- HfAg (P4/nmm, No. 129): PET-OMATPES (a learned potential that was trained on r2SCAN), at its own relaxed structure and not DFT's cell volume per atom 19.3 A^3/atom